At the r²SCAN level, a neutral Rb vacancy in RbZnBe3F9 (space group P-6c2) (Rb-rich) shows a unrelaxed formation energy of 7.70 eV and a change of net moment of 1 μB.
According to r²SCAN, a neutral vacant zirconium site in ZrIr3B4 (space group P6_3/m) (Zr-rich conditions) has a unrelaxed formation energy of 3.31 eV and a change of net moment of 0.0 μB.
According to r²SCAN, a neutral vacant hafnium site in ordered Hf0.875Zr0.125O2 (space group I-4m2) (lattice site 2a (0 0 0), μ_Hf at the Hf-rich limit) has a unrelaxed formation energy of 18.41 eV and a change of net moment of 2 μB.
At the r²SCAN level, a neutral Ni vacancy in NiCo2S4 (space group Fd-3m) (Ni-rich) shows a unrelaxed formation energy of 1.83 eV and a change of net moment of 0.0 μB.
According to r²SCAN, a neutral vacant iron site in Fe3Al2Si4 (space group Cmcm) (Fe-rich chemical potential, lattice site 4c, frac. coords. [0, 0.15, 0.25]) has a unrelaxed formation energy of 2.68 eV and a change of net moment of 0.0 μB.